Simulation summary

r²SCAN+rVV10 run on Sc2ZrAl6 [P6/mmm] finished: unit-cell volume = 162.1 Å³, number of formula units Z = 1
PBE+U run on Pb3CoRhO6 [C2/c] finished: cell volume V = 656.5 Å³, number of atoms in the cell = 44, volume per atom = 14.92 Å³
r²SCAN+rVV10 run on F2OTe [Pca21] finished: volume of the unit cell (Z = 4) = 252.6 Å³
r2SCAN run on Ga3AlAs2P2 [Cm] finished: unit-cell volume = 344.4 Å³, number of atoms in the cell = 16